DFT results

Task: estimate the DFT (r2SCAN) result for Ga3Al2N5 in P63mc.
Answer: volume of the conventional unit cell (20 atoms) 219.8 Å³

Task: estimate the rVV10 result for SeO3 in P21/c.
Answer: volume of the conventional unit cell 236.0 Å³ and number of formula units Z 4

Q: What does PET-OMat-S (machine-learned potential) give for CaZn2GaAl in I-4m2?
A: The volume of the conventional unit cell is 194.2 Å³ and the number of formula units Z is 2.

Q: What does DFT (PBEsol) give for rock-salt SiC?
A: The volume of the conventional unit cell is 65.65 Å³, the number of formula units Z is 4 and the volume per atom is 8.207 Å³.

Task: estimate the PBE+D3(BJ) result for CuAu-I ordered In0.5Ga0.5As in P-4m2.
Answer: volume of the conventional unit cell (4 atoms) 103.4 Å³

Q: What does DFT (r2SCAN) give for Fe2Si in P-3m1?
A: The volume of the conventional unit cell is 63.36 Å³, the number of formula units Z is 2 and the volume per atom is 10.56 Å³.

Task: estimate the rVV10 result for In2Sb2S3Se3 in R3m.
Answer: volume of the conventional unit cell (hexagonal axes, 30 atoms) 773.9 Å³ and volume per atom 25.80 Å³

Q: What does r2SCAN+rVV10 give for RbBiCo2O6 in C2/m?
A: The volume of the conventional unit cell (20 atoms) is 308.0 Å³.

Q: What does DFT (PBE) give for RaCdSbP in P4/nmm?
A: The volume of the conventional unit cell (8 atoms) is 243.1 Å³.

Q: What does DFT (r2SCAN) give for Pa2BeB10 in Cmmm?
A: The volume of the conventional unit cell (Z = 2) is 244.1 Å³.

Task: estimate the OFR2 result for BaSrSc4O8 in F-43m.
Answer: volume of the conventional unit cell 809.3 Å³, number of formula units Z 4 and volume per atom 14.45 Å³

Task: estimate the LAK result for Mg4Ag3PtSb4 in P-43m.
Answer: volume of the conventional unit cell (12 atoms) 282.1 Å³ and volume per atom 23.51 Å³

Task: estimate the DFT (r2SCAN) result for Zn4TeSe2S in I-42m.
Answer: volume of the conventional unit cell (16 atoms) 371.7 Å³

Task: estimate the DFT (r2SCAN) result for Pd4ZnAl in Pnma.
Answer: volume of the conventional unit cell 346.1 Å³ and number of atoms in the cell 24

Task: estimate the MACE-MPA-0 (machine-learned potential) result for Li2TaNbO6 in Cm.
Answer: volume of the conventional unit cell 256.8 Å³ and number of atoms in the cell 20

Q: What does PBE+D3(BJ) give for MoPtS4 in P2/m?
A: The volume of the conventional unit cell is 107.3 Å³ and the number of formula units Z is 1.

Q: What does DFT (PBEsol) give for Mg6Bi2N in Fm-3m?
A: The volume of the conventional unit cell (36 atoms) is 731.6 Å³ and the volume per atom is 20.32 Å³.

Q: What does DFT (PBEsol) give for Ga3In3As4Sb2 in P3m1?
A: The volume of the conventional unit cell (Z = 1) is 329.8 Å³ and the volume per atom is 27.49 Å³.

Task: estimate the PET-OMat-S (machine-learned potential) result for Ni2Zn2SbAs in P4mm.
Answer: volume of the conventional unit cell 91.52 Å³ and number of formula units Z 1

Task: estimate the r2SCAN+rVV10 result for orthorhombic Sb2Se3.
Answer: volume of the conventional unit cell 555.7 Å³, number of atoms in the cell 20 and volume per atom 27.79 Å³

Task: estimate the B3LYP result for alpha-Ta2C in P-3m1.
Answer: volume of the conventional unit cell 42.27 Å³, number of formula units Z 1 and volume per atom 14.09 Å³

Q: What does DFT (PBEsol) give for Cd2ZnS2Se in Imm2?
A: The volume of the conventional unit cell (Z = 2) is 286.7 Å³.

Q: What does DFT (PBE) give for ordered Sn0.25Si0.75O2 in C2/m?
A: The volume of the conventional unit cell (24 atoms) is 217.6 Å³.

Task: estimate the r2SCAN0 result for Si3GeC4 in Amm2.
Answer: volume of the conventional unit cell 176.0 Å³ and number of atoms in the cell 16

Q: What does r2SCAN+rVV10 give for La2Zn3P4 in P-3m1?
A: The volume of the conventional unit cell (Z = 6) is 1180 Å³.

Q: What does DFT (r2SCAN) give for AuCu3-type YSn3?
A: The volume of the conventional unit cell is 103.6 Å³ and the number of formula units Z is 1.

Task: estimate the DFT (r2SCAN) result for PtTi in C2/m.
Answer: volume of the conventional unit cell 124.8 Å³ and number of atoms in the cell 8

Q: What does EAM (force field) give for Pd4Ag in R-3m?
A: The volume of the conventional unit cell (hexagonal axes, Z = 3) is 226.9 Å³.

Q: What does DFT (r2SCAN) give for Sr4F9 in I4/mmm?
A: The volume of the conventional unit cell (26 atoms) is 394.7 Å³ and the volume per atom is 15.18 Å³.

Q: What does r2SCAN+rVV10 give for NaHS in P2_1/m?
A: The volume of the conventional unit cell is 99.54 Å³, the number of formula units Z is 2 and the volume per atom is 16.59 Å³.

Q: What does DFT (r2SCAN) give for FeCo6 in C2/m?
A: The volume of the conventional unit cell is 154.8 Å³, the number of formula units Z is 2 and the volume per atom is 11.06 Å³.

Q: What does HISS give for SrAuSb in P6_3/mmc?
A: The volume of the conventional unit cell is 168.7 Å³ and the number of formula units Z is 2.